With r2SCAN, we obtain for Li$_{8}$GeO$_{6}$ (space group No. 148) a magnetic moment per formula unit of 0.00 μB.

With PBEsol, we obtain for Nb$_{5}$SeS$_{4}$ (space group No. 187) a magnetic moment per formula unit of 0.00 μB.

Calculations on Y$_{5}$Pb$_{3}$ (space group No. 193) with r²SCAN0 yield a magnetic moment per formula unit of 0.00 μB.

With PBEsol, we obtain for Ru2Co8In5Ga (space group I4/mmm) (remark: another spin order may be lower) a magnetic moment per formula unit of 8.17 μB.

With r2SCAN, we obtain for BiSb$_{3}$ (space group No. 11) a magnetic moment per formula unit of 0.00 μB.

Calculations on Hf$_{2}$RePd (space group No. 225) with r²SCAN+rVV10 yield a magnetic moment per formula unit of 0.00 μB.

With r²SCAN+rVV10, we obtain for Pr$_{2}$NCl$_{3}$ (space group No. 72) (remark: 4f moments left out) a magnetic moment per formula unit of 0.00 μB.

Calculations on AcN (space group No. 225) with r2SCAN yield a magnetic moment per formula unit of 0.00 μB.

Calculations on K$_{3}$NaCr$_{2}$O$_{8}$ (space group No. 164) with r2SCAN yield a magnetic moment per formula unit of 0.00 μB.

With r²SCAN+rVV10, we obtain for Ta2V2WMo2As2 (space group I4/mmm) a magnetic moment per formula unit of 0.00 μB.

With r2SCAN, we obtain for UTaC$_{2}$ (space group No. 166) a magnetic moment per formula unit of 0.00 μB.

With HSEsol, we obtain for Fr$_{2}$CuAlF$_{6}$ (space group No. 12) a magnetic moment per formula unit of 0.00 μB.

Calculations on VFeO$_{3}$ (space group No. 161) with BEEF-vdW (remark: other calculations of this phase find no net moment) yield a magnetic moment per formula unit of 5.08 μB.

Calculations on Pu$_{2}$ZnPd$_{3}$ (space group No. 166) with HSE06 (remark: another spin order may be lower) yield a magnetic moment per formula unit of 11.75 μB.

With r2SCAN, we obtain for Cd$_{2}$FeSbO$_{6}$ (space group No. 146) a magnetic moment per formula unit of 0.00 μB.

Calculations on Pd2AgAu (space group R3m) with r2SCAN yield a magnetic moment per formula unit of 0.00 μB.